Simulation summary

HfZr₃Sb₂P₂ (No. 156), (101̄0) biaxial strain, ε_∥ = -1.5%, ε_⊥ = 0
functional: PET-OMAD-S (machine-learned potential)
strain energy per atom: 8.312 meV per atom
mean in-plane normal stress in the tension-positive convention: -4.476 GPa